Computed values

## Lu5C (lutetium carbide) (R-3m)
DFT-HSE06 results
volume of the conventional unit cell (hexagonal axes, Z = 3): 467.8 Å³